First-principles data

BaAlGeH (P3m1), -1.6% uniaxial strain along [0001] by PBEsol => compression modulus 52 GPa
BCW$_{3}$ (No. 63) by r2SCAN => compression modulus 354 GPa
NbV2 (Fd-3m) by r2SCAN => compression modulus 194 GPa
BeCdSSe (No. 156) by PET-OMat-S (machine-learned potential) => compression modulus 57 GPa
B$_{2}$NdO$_{8}$Tc (No. 2), no spin by r2SCAN+rVV10 => compression modulus 28 GPa
InGaAlN3 (P3m1) by PET-MAD-S 1.6+D3(BJ) (machine-learned potential) => compression modulus 180 GPa
antifluorite lithium telluride, +1.2% uniaxial strain along [111] by PBEsol => compression modulus 26 GPa
AsIn$_{3}$P$_{2}$ (No. 119) by PET-OMat-S (machine-learned potential) => compression modulus 54 GPa
bcc tantalum metal by PBEsol => compression modulus 209 GPa; vs experiment: bulk modulus 200 GPa (298 K, isothermal)
CaRh2Ge2 (I4/mmm) by PBEsol => compression modulus 117 GPa
ordered Sr$_{0.75}$Ca$_{0.25}$O (No. 221) by r2SCAN => compression modulus 98 GPa
IrScSi$_{3}$ (No. 107) by PBEsol => compression modulus 139 GPa
F$_{6}$PbTl$_{2}$ (No. 164) by r2SCAN+rVV10 => compression modulus 37 GPa
B1 sodium fluoride, at 3 GPa by PBEsol => compression modulus 63 GPa; vs experiment: NaF (rocksalt, Fm-3m) at ambient pressure: bulk modulus 46.5 GPa (293 K)
ordered InAs$_{0.75}$Sb$_{0.25}$ (No. 121) by PBEsol => compression modulus 52 GPa
Li$_{7}$Zn (No. 187) by PET-OMAD-S (machine-learned potential) => compression modulus 17 GPa
zinc(II) selenide by PBEsol => compression modulus 66 GPa; vs experiment: bulk modulus 62 GPa (zincblende, ultrasonic)
Cs3Bi2Cl6F3 (P-3m1) by r2SCAN+rVV10 => compression modulus 20 GPa
Al$_{3}$Ru$_{4}$Ti (No. 229) by MACE-MPA-0 (machine-learned potential) => compression modulus 189 GPa
AlB2-type lutetium diboride by PBEsol => compression modulus 188 GPa
ordered Mg$_{0.5}$Hg$_{0.5}$S (No. 115), -1% biaxial strain in the (001) plane by PBEsol => compression modulus 60 GPa
fluorite-type LuH2 (Fm-3m) by PBE => compression modulus 95 GPa
ordered SrTe$_{0.25}$S$_{0.75}$ (No. 221) by LDA => compression modulus 51 GPa
AgCu$_{2}$Rh (No. 156) by r2SCAN => compression modulus 165 GPa
MoNb (No. 67) by r2SCAN => compression modulus 219 GPa
rutile rhodium dioxide by PBEsol => compression modulus 269 GPa
21R-SiC (R3m) by PBE => compression modulus 213 GPa; vs experiment: SiC (3C, F-43m): bulk modulus 227 GPa (Raman)
Bi$_{2}$BrLuO$_{4}$ (No. 123) by PBEsol => compression modulus 77 GPa
IS$_{4}$Ti$_{2}$Y (No. 123) by PBEsol => compression modulus 63 GPa
alpha-hafnium by PBEsol => compression modulus 115 GPa; vs experiment: bulk modulus 109 GPa (300 K)
Ga2AlP2Sb (P3m1) by LDA => compression modulus 75 GPa
Pd$_{2}$Rh$_{2}$Ti (No. 65) by r2SCAN => compression modulus 219 GPa